We ran r²SCAN+rVV10 on Te3SeO8 (space group P-1, #2) and found that its density of states effective mass of holes is 4.4 m_e, its effective density of states in the valence band at 300 K is 2.3e+20 cm^-3 and its energy separation between the two highest valence bands is 0.09 eV. When Ga4Fe2Sc (space group I4/mmm, #139) (P = 2 GPa) is calculated with DFT (r2SCAN), the magnetic moment is 0.64 Bohr magnetons per atom. When CrSc2MnO6 (space group P21/c, #14) (at a temperature of 600 K) is calculated with r²SCAN+U, the upper cut-off frequency enclosing 50% of the integrated spectral thermal conductivity κ(ω) is 88 cm^-1 and the upper cut-off frequency enclosing 90% of the integrated spectral thermal conductivity κ(ω) is 339 cm^-1. When MoWSe3S (space group P-6m2, #187) is calculated with r²SCAN+rVV10, the root-mean-square displacement of W along one axis at 0 K is 0.027 Å, the root-mean-square displacement of Mo along one axis at 0 K is 0.032 Å, the root-mean-square displacement of Se along one axis at 0 K is 0.036 Å and the root-mean-square displacement of S along one axis at 0 K is 0.044 Å. When FeRe2Ge (space group I-4m2, #119) is calculated with DFT (r2SCAN), the magnetic moment is 0.68 Bohr magnetons per atom. When CuBa2F6 (space group C2/m, #12) is calculated with DFT (r2SCAN), the ΔE_hull is 29 meV/atom, the cohesion energy is 4.88 eV atom⁻¹ and the density is 5.77 g/cm³. When Pt2Hf2Se7Te (space group Pm, #6) is calculated with DFT-LDA (remark: doubtful: it includes the strain energy of another functional's geometry), the ΔH_f is -0.76 eV atom⁻¹. When Ni3Cr2TiP6O24 (space group R3, #146) is calculated with hybrid DFT (HSE06), the maximum absolute local magnetic moment on Cr (atomic-sphere integration) is 2.52 μB, the maximum absolute local magnetic moment on Ni (atomic-sphere integration) is 1.86 μB and the maximum absolute local magnetic moment on O (atomic-sphere integration) is 0.20 μB. When SnIn4CaSe8 (space group R3m, #160) is calculated with r²SCAN+rVV10, the imaginary dielectric function ε_2 (interband only) at 0.5 eV is 0.41, the imaginary dielectric function ε_2 (interband only) at 0.75 eV is 2.8, the imaginary dielectric function ε_2 (interband only) at 1 eV is 1.3, the imaginary dielectric function ε_2 (interband only) at 1.25 eV is 1.6, the imaginary dielectric function ε_2 (interband only) at 1.5 eV is 1.0 and the imaginary dielectric function ε_2 (interband only) at 2 eV is 2.5. We ran hybrid DFT (HSE06) on NH4NiGa2(PO4)3·2H2O (space group C2/c, #15) and found that its ε_∞ is 2.57, its index of refraction is 1.60, its n_max − n_min is 0.034, its sub-gap reflectivity R is 0.054 and its electronic contribution to the polarizability is 23.4 Å³ per formula unit. We ran r²SCAN with spin–orbit coupling on GeS2 (space group P42/nmc) and found that its intrinsic electrical conductivity divided by the relaxation time at 900 K is 0.00097 ×10¹⁸ per Ω m s. We ran r²SCAN with HSE06 band edges on a vacant selenium site in olivine-type Mg2GeSe4 (8d (0.17, 0.52, 0.25), at the defect's most favourable chemical potentials) (remark: further charges may be stable) and found that its E_form at the VBM (q = +2) is -0.06 eV, its E_form at the VBM (q = +1) is 0.65 eV and its E_form at the VBM (q = 0) is 1.41 eV. When Al2RhNi8Nb (space group P4/mmm, #123) is calculated with DFT (r2SCAN), the DOS at E_F is 0.65 per eV per atom. When the (100) surface of LaNiCuSi2 (space group P4/nmm) (8.2 Å film) is calculated with PET-OMat-S (machine-learned potential), the surface energy γ is 1.32 J/m². When Fe2Sr2O5 (space group Ima2, #46) is calculated with r²SCAN+U, the lattice vibrational free energy at 50 K is 56 meV/atom, the lattice vibrational free energy at 100 K is 54 meV/atom, the lattice vibrational free energy at 200 K is 43 meV/atom, the lattice vibrational free energy at 298 K is 24 meV/atom, the lattice vibrational free energy at 600 K is -74 meV/atom and the lattice vibrational free energy at 1000 K is -260 meV/atom. When warwickite-type MgFeO4B is calculated with hybrid DFT (HSE06), the maximum absolute local magnetic moment on Fe (atomic-sphere integration) is 4.02 μB and the maximum absolute local magnetic moment on O (atomic-sphere integration) is 0.11 μB.